First-principles data

At the r2SCAN level, CrTiVTe4 (Cm) shows a visible light transmittance of a film 10 nm thick of 41 %, a −ε1/ε2 at 633 nm of 0.00, a power reflection coefficient at 633 nm of 34 %, a reflectivity difference ΔR between polarisations at λ = 633 nm of 2 points, an average interband ε2 from 800 to 2500 nm of 14.1 and an average 700–1350 nm optical absorption per particle volume for a small spherical nanoparticle in water of 5.9 μm² per μm³.